Simulation summary

* Bi(SeO3)Cl [P212121]: DFT-r2SCAN conduction-band effective mass 1.20 m0
* LiB6O9F [Pna21, no. 33]: DFT-r2SCAN conduction-band effective mass 1.20 m0
* RbBeVO4 [Pna21]: DFT-r2SCAN conduction-band effective mass 4.80 m0
* CSe2 (carbon diselenide) [P42/mnm, no. 136]: DFT (LDA) conduction-band effective mass 1.19 m0